Compound	Space group	Method	Volume of the unit cell [Å³]	Number of formula units Z
Sr<sub>3</sub>Mg<sub>2</sub>Al<sub>4</sub>	C2/m, #12	PBEsol	494.3	2